{"formula": "Rh2PdSi2", "sg": "#127", "xc": "r2SCAN", "mean Rh Bader volume [Å3]": 15.6, "mean Pd Bader volume [Å3]": 15.7, "mean Si Bader volume [Å3]": 9.9}
{"formula": "C15H14BrN2O3V", "sg": "#7", "xc": "r2SCAN+rVV10", "mean N Bader volume [Å3]": 11.9, "mean H Bader volume [Å3]": 6.1, "mean V Bader volume [Å3]": 7.7, "mean C Bader volume [Å3]": 10.3, "mean O Bader volume [Å3]": 16.9, "mean Br Bader volume [Å3]": 35.7}
{"formula": "sodium carbide", "sg": "#71", "xc": "r2SCAN", "mean Na Bader volume [Å3]": 9.9, "mean C Bader volume [Å3]": 24.9}
{"formula": "PaRuAsH", "sg": "P4/nmm", "xc": "r2SCAN", "mean Pa Bader volume [Å3]": 19.1, "mean Ru Bader volume [Å3]": 15.8, "mean As Bader volume [Å3]": 17.3, "mean H Bader volume [Å3]": 6.0}